First-principles data

tetragonal Zr5Ni2Rh (I4/mcm)
functional: r²SCAN
energy above hull: 44 meV/atom
cohesive energy: 5.81 eV/atom
states at Fermi level: 1.19 per eV per atom
unenhanced Sommerfeld coefficient: 22.40 mJ/(mol K²)
density: 7.55 g/cm³